{"compound": "Cs2W3O12Te", "space_group": "No. 173", "method": "PBE0", "unit-cell volume (36 atoms) [Å³]": 593.3}
{"compound": "Ba2Sr3Pd", "space_group": "Immm", "method": "DFT (r2SCAN)", "unit cell volume (Z = 2) [Å³]": 612.9}
{"compound": "MnMoSc", "space_group": "No. 74", "method": "DFT (r2SCAN)", "unit cell volume [Å³]": 203.2, "number of formula units Z": 4}
{"compound": "Li2Pt2Sn", "space_group": "P-1", "method": "r2SCAN+rVV10", "unit cell volume [Å³]": 151.4, "number of formula units Z": 2}
{"compound": "BaNiCu2", "space_group": "R3m", "method": "DFT (r2SCAN)", "conventional cell volume (hexagonal axes) [Å³]": 246.4, "number of formula units Z": 3}
{"compound": "Zn5Rb", "space_group": "No. 191", "method": "DFT (r2SCAN)", "cell volume (6 atoms) [Å³]": 120.3, "volume per atom [Å³]": 20.05}
{"compound": "SiB3N4", "space_group": "No. 164", "method": "DFT-PBE", "unit-cell volume (Z = 2) [Å³]": 192.3}
{"compound": "Zr4N", "space_group": "No. 64", "method": "DFT (r2SCAN)", "volume of the unit cell [Å³]": 390.6, "number of atoms in the cell": 20, "volume per atom [Å³]": 19.53}
{"compound": "B4C (boron carbide)", "space_group": "No. 8", "method": "r2SCAN+rVV10", "cell volume V [Å³]": 216.0, "number of formula units Z": 6, "volume per atom [Å³]": 7.200}
{"compound": "Hg2Cd5S7", "space_group": "No. 160", "method": "Stillinger-Weber (force field)", "volume of the unit cell (hexagonal axes) [Å³]": 1047, "number of formula units Z": 3, "volume per atom [Å³]": 24.92}
{"compound": "ErCl3 (erbium chloride)", "space_group": "No. 12", "method": "MS2", "unit cell volume [Å³]": 511.4, "number of atoms in the cell": 16}
{"compound": "TiTaRu2", "space_group": "Fm-3m", "method": "DFT-PBE", "unit-cell volume (16 atoms) [Å³]": 245.0}
{"compound": "SrKCs2F5", "space_group": "No. 107", "method": "DFT (r2SCAN)", "cell volume V [Å³]": 493.2, "number of formula units Z": 2}
{"compound": "Sb2ScAlO6", "space_group": "No. 160", "method": "DFT (r2SCAN)", "cell volume (hexagonal axes, 30 atoms) [Å³]": 390.8, "volume per atom [Å³]": 13.03}
{"compound": "AlPd3SnNi", "space_group": "No. 187", "method": "PET-OMat-S (machine-learned potential)", "unit cell volume [Å³]": 92.38, "number of formula units Z": 1}
{"compound": "NbSi3C2Ge2", "space_group": "No. 38", "method": "DFT-PBE", "unit cell volume (Z = 2) [Å³]": 257.9}
{"compound": "Cu2HfTeS2", "space_group": "C2/m", "method": "DFT (r2SCAN)", "unit cell volume [Å³]": 536.4, "number of atoms in the cell": 24, "volume per atom [Å³]": 22.35}
{"compound": "AlMoNbW", "space_group": "No. 99", "method": "DFT-PBEsol", "unit-cell volume [Å³]": 63.58, "number of formula units Z": 1}
{"compound": "CsRbGe2Cl6", "space_group": "Pm", "method": "PET-OMat-S (machine-learned potential)", "unit cell volume [Å³]": 361.2, "number of formula units Z": 1}
{"compound": "Mg2PBr", "space_group": "R3m", "method": "DFT-PBEsol", "unit-cell volume (hexagonal axes, Z = 3) [Å³]": 323.4}
{"compound": "W3IrB3", "space_group": "Cmcm", "method": "DFT (r2SCAN)", "cell volume [Å³]": 309.4, "number of atoms in the cell": 28, "volume per atom [Å³]": 11.05}
{"compound": "CuTiHf", "space_group": "No. 129", "method": "r2SCAN+SOC", "cell volume V (Z = 2) [Å³]": 100.8}
{"compound": "MgNb2O6 (magnesium niobate)", "space_group": "No. 162", "method": "r2SCAN+rVV10", "volume of the unit cell [Å³]": 105.1, "number of formula units Z": 1, "volume per atom [Å³]": 11.68}
{"compound": "Al3Ga2Zr", "space_group": "No. 15", "method": "DFT-PBEsol", "conventional cell volume (Z = 4) [Å³]": 403.4}